First-principles data

With PBEsol, we obtain for Ga5N3SeS2 (Pmm2) a unit cell volume (11 atoms) of 168.3 Å³.
Calculations on Pb3SSe2 (I4/mmm) with PBEsol yield a conventional cell volume of 330.4 Å³ and a number of atoms in the cell of 12.
Calculations on As1 Ca2 K2 Sb1 (P4mm) with PBEsol yield a cell volume V of 210.9 Å³ and a number of formula units Z of 1.
Calculations on rock-salt SrTe (Fm-3m) with PBE yield a unit cell volume of 301.4 Å³, a number of formula units Z of 4 and a volume per atom of 37.67 Å³.
Calculations on Cu4 Si2 Zr1 (R-3m) with r²SCAN yield a unit cell volume (hexagonal axes, 21 atoms) of 287.5 Å³.
With PET-MAD-S 1.6 (machine-learned potential), we obtain for As2 Ga3 In1 P1 Sb1 (Pm) a volume of the unit cell (8 atoms) of 200.5 Å³ and a volume per atom of 25.06 Å³.
Calculations on antiferrodistortive SrTiO₃ with rigid-ion Morse (force field) (remark: doubtful) yield a unit cell volume (20 atoms) of 241.4 Å³ and a volume per atom of 12.07 Å³.
With HSE06, we obtain for Ba2 O6 Pb1 W1 (R-3) a unit cell volume (hexagonal axes, 30 atoms) of 483.3 Å³.
With PET-OMat-S (machine-learned potential), we obtain for Cd2Zn6S5Se3 (P3m1) a conventional cell volume (16 atoms) of 365.8 Å³ and a volume per atom of 22.86 Å³.
With PBE, we obtain for Cs1 Cu1 S3 Zr1 (Cmcm) a unit cell volume of 587.5 Å³ and a number of atoms in the cell of 24.
With PBEsol, we obtain for Ag3 Na1 Te4 Zr1 (P-43m) a unit-cell volume (Z = 1) of 281.8 Å³ and a volume per atom of 31.31 Å³.
Calculations on Co4 Ir3 Ni1 (P4mm) with MACE-MPA-0 (machine-learned potential) yield a cell volume V of 99.57 Å³ and a number of atoms in the cell of 8.
Calculations on Ca2Ir3AlSi4 (P-4m2) with r²SCAN yield a conventional cell volume of 169.7 Å³, a number of formula units Z of 1 and a volume per atom of 16.97 Å³.
Calculations on Fe2 Ho1 Sn2 (I4/mmm) with MACE-MPA-0 (machine-learned potential) yield a unit cell volume (Z = 2) of 197.2 Å³.
Calculations on B1 C1 Ga2 W2 (Amm2) with PET-MAD-S 1.6 (machine-learned potential) yield a volume of the unit cell (12 atoms) of 154.7 Å³.
With r²SCAN, we obtain for MgGaAlS4 (I-4) a conventional cell volume (14 atoms) of 310.1 Å³.